Simulation summary

According to r²SCAN with spin–orbit coupling, free holes in dysprosium aluminate perovskite has a thermopower S with 1e+18 carriers/cm³ at 900 K of 850 μV/K, a thermopower S with 1e+19 carriers/cm³ at 900 K of 652 μV/K, a thermopower S with 1e+20 carriers/cm³ at 900 K of 454 μV/K and a thermopower S with 1e+21 carriers/cm³ at 900 K of 261 μV/K.
According to HSE06 with spin–orbit coupling, electron transport in monoclinic sodium carbonate has a thermopower S with 1e+18 carriers/cm³ at 900 K of -574 μV/K, a thermopower S with 1e+19 carriers/cm³ at 900 K of -376 μV/K and a thermopower S with 1e+20 carriers/cm³ at 900 K of -188 μV/K.
At the r²SCAN with spin–orbit coupling level, free holes in ordered In0.5Al0.5As [No. 160] shows a thermopower S with 1e+18 carriers/cm³ at 900 K of 614 μV/K, a thermopower S with 1e+19 carriers/cm³ at 900 K of 423 μV/K, a thermopower S with 1e+20 carriers/cm³ at 900 K of 242 μV/K and a thermopower S with 1e+21 carriers/cm³ at 900 K of 106 μV/K.
At the r²SCAN with spin–orbit coupling level, free holes in InSiTe3 [No. 162] (remark: The undoped crystal's own electrons and holes change the coefficient by 10 μV/K or more up to 10¹⁸ per cm³ at 600 K and up to 10¹⁹ at 900 K, and the second set's often at heavier doping and lower temperature too. Those values, of which some even have their sign reversed, hang on the gap, and on giving electrons and holes the same relaxation time. r2SCAN usually makes a gap too narrow. HSE06 gives these bands a gap of 0.81 eV) shows a thermopower S with 1e+18 carriers/cm³ at 900 K of -73 μV/K, a thermopower S with 1e+19 carriers/cm³ at 900 K of 306 μV/K, a thermopower S with 1e+20 carriers/cm³ at 900 K of 300 μV/K and a thermopower S with 1e+21 carriers/cm³ at 900 K of 144 μV/K.
At the r²SCAN with spin–orbit coupling level, electrons in BaCdSbF [P4/nmm] (remark: The undoped crystal's own electrons and holes change the coefficient by 10 μV/K or more up to 10¹⁸ per cm³ at 600 K and up to 10¹⁹ at 900 K, and the second set's often at heavier doping and lower temperature too. Those values hang on the gap, and on giving electrons and holes the same relaxation time. r2SCAN usually makes a gap too narrow. HSE06 gives these bands a gap of 0.65 eV) shows a thermopower S with 1e+18 carriers/cm³ at 900 K of -146 μV/K, a thermopower S with 1e+19 carriers/cm³ at 900 K of -230 μV/K and a thermopower S with 1e+20 carriers/cm³ at 900 K of -114 μV/K.
At the r²SCAN with spin–orbit coupling level, electron transport in BeZnGe2N4 [No. 82] shows a thermopower S with 1e+18 carriers/cm³ at 900 K of -468 μV/K, a thermopower S with 1e+19 carriers/cm³ at 900 K of -274 μV/K and a thermopower S with 1e+20 carriers/cm³ at 900 K of -109 μV/K.
According to HSE06 with spin–orbit coupling, free holes in BiAsTe3 [No. 11] has a thermopower S with 1e+18 carriers/cm³ at 900 K of -77 μV/K, a thermopower S with 1e+19 carriers/cm³ at 900 K of -12 μV/K, a thermopower S with 1e+20 carriers/cm³ at 900 K of 260 μV/K and a thermopower S with 1e+21 carriers/cm³ at 900 K of 136 μV/K.
At the HSE06 with spin–orbit coupling level, free holes in SnGa4O7 [No. 31] shows a thermopower S with 1e+18 carriers/cm³ at 900 K of 795 μV/K, a thermopower S with 1e+19 carriers/cm³ at 900 K of 596 μV/K, a thermopower S with 1e+20 carriers/cm³ at 900 K of 398 μV/K and a thermopower S with 1e+21 carriers/cm³ at 900 K of 199 μV/K.
At the HSE06 with spin–orbit coupling level, electron transport in magnesium selenate (MgSeO4) [No. 63] shows a thermopower S with 1e+18 carriers/cm³ at 900 K of -550 μV/K, a thermopower S with 1e+19 carriers/cm³ at 900 K of -353 μV/K and a thermopower S with 1e+20 carriers/cm³ at 900 K of -169 μV/K.
According to HSE06 with spin–orbit coupling, holes in HfGeTe [P4/nmm] has a thermopower S with 1e+21 carriers/cm³ at 900 K of 9 μV/K.
According to r²SCAN with spin–orbit coupling, electron transport in 4H-tin disulfide [No. 186] has a thermopower S with 1e+18 carriers/cm³ at 900 K of -645 μV/K, a thermopower S with 1e+19 carriers/cm³ at 900 K of -448 μV/K, a thermopower S with 1e+20 carriers/cm³ at 900 K of -256 μV/K and a thermopower S with 1e+21 carriers/cm³ at 900 K of -107 μV/K.
At the r²SCAN with spin–orbit coupling level, electron transport in IrScGe [No. 62] (remark: The undoped crystal's own electrons and holes change the coefficient by 10 μV/K or more up to 10²¹ per cm³ at 300 K, up to 10²¹ at 600 K and up to 10²¹ at 900 K, and the second set's often at heavier doping and lower temperature too. Those values hang on the overlap, and on giving electrons and holes the same relaxation time. HSE06 gives these bands no gap) shows a thermopower S with 1e+18 carriers/cm³ at 900 K of -5 μV/K, a thermopower S with 1e+19 carriers/cm³ at 900 K of -6 μV/K, a thermopower S with 1e+20 carriers/cm³ at 900 K of -7 μV/K and a thermopower S with 1e+21 carriers/cm³ at 900 K of -22 μV/K.
According to r²SCAN with spin–orbit coupling, electron transport in Zr2ON2 [No. 1] has a thermopower S with 1e+18 carriers/cm³ at 900 K of -584 μV/K, a thermopower S with 1e+19 carriers/cm³ at 900 K of -387 μV/K, a thermopower S with 1e+20 carriers/cm³ at 900 K of -198 μV/K and a thermopower S with 1e+21 carriers/cm³ at 900 K of -49 μV/K.
At the r²SCAN with spin–orbit coupling level, electrons in Sn3TeSeS [P21/m] (remark: The undoped crystal's own electrons and holes change the coefficient by 10 μV/K or more up to 10¹⁸ per cm³ at 600 K and up to 10¹⁹ at 900 K, and the second set's often at heavier doping and lower temperature too. Those values hang on the gap, and on giving electrons and holes the same relaxation time. r2SCAN usually makes a gap too narrow. HSE06 gives these bands a gap of 0.54 eV) shows a thermopower S with 1e+18 carriers/cm³ at 900 K of -146 μV/K, a thermopower S with 1e+19 carriers/cm³ at 900 K of -226 μV/K and a thermopower S with 1e+20 carriers/cm³ at 900 K of -140 μV/K.
At the r²SCAN with spin–orbit coupling level, free holes in C14H28N2O12Zn [No. 2] (remark: The holes are so heavy that they may hop rather than move in bands, which the calculation assumes) shows a thermopower S with 1e+18 carriers/cm³ at 900 K of 756 μV/K, a thermopower S with 1e+19 carriers/cm³ at 900 K of 558 μV/K, a thermopower S with 1e+20 carriers/cm³ at 900 K of 359 μV/K and a thermopower S with 1e+21 carriers/cm³ at 900 K of 154 μV/K.
At the r²SCAN with spin–orbit coupling level, electron transport in dibarium silicide (Ba2Si) [No. 62] (remark: The undoped crystal's own electrons and holes change the coefficient by 10 μV/K or more up to 10¹⁸ per cm³ at 300 K, up to 10¹⁹ at 600 K and up to 10²⁰ at 900 K, and the second set's often at heavier doping and lower temperature too. Those values hang on the gap, and on giving electrons and holes the same relaxation time. r2SCAN usually makes a gap too narrow. HSE06 gives these bands a gap of 0.32 eV) shows a thermopower S with 1e+19 carriers/cm³ at 900 K of -76 μV/K, a thermopower S with 1e+20 carriers/cm³ at 900 K of -150 μV/K and a thermopower S with 1e+21 carriers/cm³ at 900 K of -83 μV/K.